Simulation summary

Formula & Space group & Method & Result \\
\hline
NaZn3GaSe5 & P212121 & r2SCAN+rVV10 & unit cell volume (Z = 4) 902.4 Å³; volume per atom 22.56 Å³ \\
Pt$_{2}$TaY & Amm2, #38 & PBEsol & unit cell volume (Z = 2) 149.9 Å³ \\
GaIn$_{2}$Ni$_{3}$ & P6/mmm, #191 & r2SCAN+rVV10 & conventional cell volume (Z = 1) 95.34 Å³; volume per atom 15.89 Å³ \\
rubidium calcium trichloride & P4/mbm, #127 & PET-MAD-S 1.6 (machine-learned potential) & cell volume V 302.7 Å³; number of formula units Z 2; volume per atom 30.27 Å³ \\
Ca3Ni4Al4 & I-43m & r2SCAN & volume of the conventional unit cell (Z = 2) 400.0 Å³ \\
MgZr2N & R3m & PET-MAD-S 1.6 (machine-learned potential) & conventional cell volume (hexagonal axes, Z = 3) 216.7 Å³ \\
ScIr2B2 & I4/mmm & r2SCAN & unit cell volume (Z = 2) 123.1 Å³ \\
In$_{4}$N$_{2}$PSb & Cm, #8 & r2SCAN+rVV10 & unit cell volume (Z = 2) 357.7 Å³; volume per atom 22.36 Å³ \\
Zn$_{8}$MoTa$_{3}$ & P3m1, #156 & r2SCAN & unit cell volume (Z = 1) 171.7 Å³ \\
Cd2SeTe & P-4m2 & LDA & cell volume 121.8 Å³; number of formula units Z 1 \\
W$_{7}$YCa$_{23}$AtO$_{48}$ & P$\bar{1}$, #2 & r2SCANh & unit cell volume (Z = 1) 1036 Å³ \\
MgZnCd8Se10 & Pm & LDA & unit-cell volume (20 atoms) 524.4 Å³; volume per atom 26.22 Å³ \\
Ba2Mn2NpN6 & R-3m & r2SCAN & cell volume (hexagonal axes, 33 atoms) 520.1 Å³; volume per atom 15.76 Å³ \\
CoHfC & P$\bar{6}$2m, #189 & r2SCAN & unit cell volume (9 atoms) 99.81 Å³; volume per atom 11.09 Å³ \\
K2HgSnSe4 & I-42m & PBEsol & unit cell volume (16 atoms) 445.8 Å³ \\
Rh$_{2}$BaP$_{2}$ & I4/mmm, #139 & vdW-DF-cx & unit cell volume 194.9 Å³; number of atoms in the cell 10 \\